According to r²SCAN, Y2Ni2Zn (C2/c) has a Vzz at the Zn nucleus of -3.67 ×10²¹ V/m², an asymmetry parameter of the electric field gradient at Zn of 0.28, a magnitude of the Zn quadrupole coupling constant of 10.8 MHz and a Zn NQR frequency ν_NQR (highest line) of 3.20 MHz. According to r2SCAN+rVV10, RbKGeSe3 (P-1) has a Vzz at the Rb nucleus of 2.89 ×10²¹ V/m², an asymmetry parameter of the electric field gradient at Rb of 0.57, a magnitude of the Rb quadrupole coupling constant of 9.32 MHz, a Rb NQR frequency ν_NQR (highest line) of 4.91 MHz, a Vzz at the K nucleus of 0.83 ×10²¹ V/m² and an asymmetry parameter of the electric field gradient at K of 0.55. According to r²SCAN, La3NiAl (P4_2/mnm) has a Vzz at the Ni nucleus of 9.58 ×10²¹ V/m², an asymmetry parameter of the electric field gradient at Ni of 0.20, a magnitude of the Ni quadrupole coupling constant of 37.5 MHz, a Ni NQR frequency ν_NQR (highest line) of 18.9 MHz, a Vzz at the Al nucleus of -0.77 ×10²¹ V/m² and an asymmetry parameter of the electric field gradient at Al of 0.12. According to r2SCAN+rVV10, La8SiAs5 (I-4) has a Vzz at the Si nucleus of 1.24 ×10²¹ V/m² and an asymmetry parameter of the electric field gradient at Si of 0.00. At the r²SCAN level, Sr2Pt4ZnIn3 (P-4m2) shows a Vzz at the Sr nucleus of 0.56 ×10²¹ V/m², an asymmetry parameter of the electric field gradient at Sr of 0.84, a magnitude of the Sr quadrupole coupling constant of 4.15 MHz, a Sr NQR frequency ν_NQR (highest line) of 0.650 MHz, a Vzz at the Zn nucleus of 3.75 ×10²¹ V/m² and an asymmetry parameter of the electric field gradient at Zn of 0.00. According to r²SCAN, Hf2FePdBi2 (I-42d) has a Vzz at the Bi nucleus of -10.7 ×10²¹ V/m², an asymmetry parameter of the electric field gradient at Bi of 0.86, a magnitude of the Bi quadrupole coupling constant of 109 MHz and a Bi NQR frequency ν_NQR (highest line) of 17.0 MHz. At the r²SCAN level, RbCuO (I4/mmm) shows a Vzz at the Rb nucleus of 6.44 ×10²¹ V/m², an asymmetry parameter of the electric field gradient at Rb of 0.80, a magnitude of the Rb quadrupole coupling constant of 20.8 MHz, a Rb NQR frequency ν_NQR (highest line) of 11.4 MHz, a Vzz at the Cu nucleus of -9.22 ×10²¹ V/m² and an asymmetry parameter of the electric field gradient at Cu of 0.08. At the r2SCAN+rVV10 level, HgGaCl4 (P-1) shows a Vzz at the Ga nucleus of 4.85 ×10²¹ V/m², an asymmetry parameter of the electric field gradient at Ga of 0.35, a magnitude of the Ga quadrupole coupling constant of 20.1 MHz and a Ga NQR frequency ν_NQR (highest line) of 10.2 MHz. At the r²SCAN level, LaYMn4Si4 (P4/mmm) shows a Vzz at the Mn nucleus of 0.29 ×10²¹ V/m², an asymmetry parameter of the electric field gradient at Mn of 0.45, a magnitude of the Mn quadrupole coupling constant of 2.35 MHz and a Mn NQR frequency ν_NQR (highest line) of 0.678 MHz. At the r²SCAN level, YFeCuGe2 (I-4m2) shows a Vzz at the Y nucleus of -1.23 ×10²¹ V/m², an asymmetry parameter of the electric field gradient at Y of 0.42, a Vzz at the Fe nucleus of 1.88 ×10²¹ V/m², an asymmetry parameter of the electric field gradient at Fe of 0.65, a Vzz at the Cu nucleus of 0.69 ×10²¹ V/m² and an asymmetry parameter of the electric field gradient at Cu of 0.38. At the r²SCAN level, Cu2O (Pn-3m) shows a Vzz at the Cu nucleus of -8.05 ×10²¹ V/m², an asymmetry parameter of the electric field gradient at Cu of 0.00, a magnitude of the Cu quadrupole coupling constant of 42.8 MHz, a Cu NQR frequency ν_NQR (highest line) of 21.4 MHz and a Vzz at the O nucleus of 0.00 ×10²¹ V/m². At the r2SCAN+rVV10 level, RbZn2InCl6 (C2/c) shows a Vzz at the Rb nucleus of 2.35 ×10²¹ V/m², an asymmetry parameter of the electric field gradient at Rb of 0.10, a magnitude of the Rb quadrupole coupling constant of 7.60 MHz, a Rb NQR frequency ν_NQR (highest line) of 3.81 MHz, a Vzz at the Zn nucleus of 4.22 ×10²¹ V/m² and an asymmetry parameter of the electric field gradient at Zn of 0.44.